Crystal; Space group; Method; Result
Ti2Fe2Cu2GaAl; P-4m2, no. 115; r2SCAN; "first-neighbor distance r(Cu–Al) 2.57 Å; first-neighbor distance r(Ti–Cu) 2.57 Å; first-neighbor distance r(Ti–Fe) 2.57 Å; first-neighbor distance r(Fe–Ga) 2.58 Å"
Pr2Pt4Al3; Cmce; isotropic Eliashberg theory in r2SCAN; isotropic Eliashberg Tc 1.4 K